First-principles data

vdW-DF2 predicts that V2TiWS8 [Pmm2, no. 25] has a volume of the unit cell of 240.9 Å³ and a number of atoms in the cell of 12.
PBEsol predicts that Sc5GeSe5 [C2/m, no. 12] has a unit cell volume of 467.1 Å³ and a number of atoms in the cell of 22.
r2SCAN+rVV10 predicts that Sc2ZrSb3 [I4/mmm, no. 139] has a unit-cell volume (Z = 2) of 298.9 Å³.
PBEsol gives InGa2N3 [P3m1] a unit cell volume (Z = 2) of 152.4 Å³.
PBEsol gives CsCl-type TiOs a unit cell volume of 28.67 Å³ and a number of formula units Z of 1.
PBEsol gives KMgCuSe2 [P2/c, no. 13] a volume of the unit cell (Z = 2) of 255.1 Å³.
vdW-DF2 predicts that B2 YRh [Pm-3m] has a unit cell volume of 43.34 Å³, a number of formula units Z of 1 and a volume per atom of 21.67 Å³.
r2SCAN+rVV10 gives La2Pt4ZnSi3 [P-4m2] a volume of the unit cell of 183.0 Å³, a number of atoms in the cell of 10 and a volume per atom of 18.30 Å³.
r2SCAN+rVV10 gives W5Si3Te3Se7S6 [Pm, no. 6] a unit cell volume (Z = 2) of 1214 Å³.
r2SCAN gives Mg2Ni [Fm-3m, no. 225] a unit cell volume (Z = 4) of 225.3 Å³.
PBE predicts that Yb3SnO [Pm-3m, no. 221] has a cell volume V (5 atoms) of 110.6 Å³.
r2SCAN gives Na4RuO4 [I4/m, no. 87] a volume of the unit cell of 236.7 Å³, a number of formula units Z of 2 and a volume per atom of 13.15 Å³.
r2SCAN gives TaPdGeSi [Pmn21, no. 31] a unit cell volume (Z = 2) of 128.3 Å³.
r2SCAN+rVV10 predicts that PbPrCl5 [P-6m2] has a volume of the unit cell (7 atoms) of 185.5 Å³.
r2SCAN+rVV10 gives NaSr2Sn3 [Cmcm, no. 63] a volume of the unit cell of 799.9 Å³ and a number of atoms in the cell of 24.
PBE gives rutile MoO2 [P42/mnm, no. 136] a cell volume (6 atoms) of 69.66 Å³.